r²SCAN predicts that Cr1 V12 [R3̄m] (remark: metallic, and in good metals electrons carry most of the heat) has a bulk over shear modulus of 2.94, a longitudinal sound speed of 6.09 km/s, a transverse sound speed of 2.94 km/s, a mean sound speed of 3.31 km/s, a Debye temperature of 412 K and a minimum lattice thermal conductivity of 1.2 W/(m K).